Calculated properties

TM run on AlGaS5 (space group I-4) finished: unit cell volume = 277.4 Å³, number of atoms in the cell = 14, volume per atom = 19.81 Å³
PBE run on SrIr2 (space group Fd-3m) finished: unit cell volume = 465.7 Å³, number of formula units Z = 8
BLYP run on SbO2 (space group Pna21) finished: unit cell volume = 342.0 Å³, number of atoms in the cell = 24
SevenNet-l3i5 (machine-learned potential) run on Al2PAs (space group R-3m) finished: unit cell volume (hexagonal axes) = 207.2 Å³, number of formula units Z = 3, volume per atom = 17.26 Å³
r2SCAN+rVV10 run on GaAl3BP5 (space group R3m) finished: unit cell volume (hexagonal axes) = 559.8 Å³, number of formula units Z = 3
r2SCAN run on HfIrAs (space group P-62m) finished: unit cell volume = 148.0 Å³, number of atoms in the cell = 9
r2SCAN+rVV10 run on Ac2C2N (space group I4_1/amd) finished: unit cell volume = 390.0 Å³, number of atoms in the cell = 20
PBEsol run on Cs4Cd2Se3S (space group Cm) finished: unit cell volume (20 atoms) = 729.1 Å³